Computed values

Within r²SCAN, Nb5AlSn2 (I4/mcm) is found to have a total spin moment of 0.00 μB per formula unit.
Within GGA-PBE, B1 Er2 Ir6 (Fm3̄m) (remark: 4f moments left out) is found to have a net moment per formula unit of 0.00 μB.